Within r2SCAN with HSE06 band edges, B on N's site in Ga7BN8 [Cm] (site 4b at 0.08 0.28 0.53) (remark: further charges may be stable) is found to have a transition level above valence band (+2/-1) of 1.75 eV, a transition level below conduction band (+2/-1) of 1.65 eV, a transition level above valence band (-1/-2) of 2.85 eV and a transition level below conduction band (-1/-2) of 0.55 eV.
Within r²SCAN, K2Nd2IrO7 [R-3c] is found to have an electron density of states mass of 5.8 m_e, an effective density of conduction states at 300 K of 3.5e+20 per cm³, a distance to the next conduction band of its spin of 0.00 eV, a hole mass of 12 m_e, a hole density of states mass of 16 m_e and an effective density of valence states at 300 K of 1.6e+21 per cm³.